With DFT-PBEsol, we obtain for Ca3PBr3 [Pm-3m] (-1.5% uniaxial strain along [001], other dimensions held) a min. optical phonon freq. at Γ (imag. as negative) of 33.64 cm-1, a relative permittivity εr (electronic contribution, averaged over directions) of 5.252 and a direction-averaged n(0) of 2.292. Calculations on trigonal Se [P3121] (+1.5% uniaxial strain along [1-100]) with optB88-vdW (remark: doubtful: it relaxed to a cell whose proportions differ from the given one's by over 8%) yield a min. optical phonon freq. at Γ (imag. as negative) of 113.5 cm-1. Calculations on trigonal ordered SnS0.5SeTe0.5 [P3m1, #156] with r2SCAN+D3(BJ) yield a min. optical phonon freq. at Γ (imag. as negative) of 23.29 cm-1. With PET-OMAD-S (machine-learned potential), we obtain for orthorhombic Si2CSn [Fmm2, #42] a min. optical phonon freq. at Γ (imag. as negative) of 141.0 cm-1.